[rev-vdW-DF2] HfSeTe (P-3m1), sheet, 1 layer: energy of cleavage = 0.32 J m-2
[DFT (PBEsol)] tetragonal Au2AgZn (P4/mmm, no. 123), pressure: 4 GPa (remark: without LO-TO splitting): highest phonon wavenumber at q = 0 (without LO–TO splitting) = 191 cm⁻¹
[HISS] orthorhombic V3SiC (Cmcm, no. 63), substitutional nitrogen impurity at the carbon site, 1/6 substitution: density of states within about 0.4 eV of the Fermi energy = 0.381 states/eV per atom
[DFT (r2SCAN)] monoclinic Y3Ni2Si4 (C2/m, no. 12): width of the energy range where the principal components of Re ε differ in sign = 0.00 eV, average interband ε₂ between 800 and 2500 nm = 29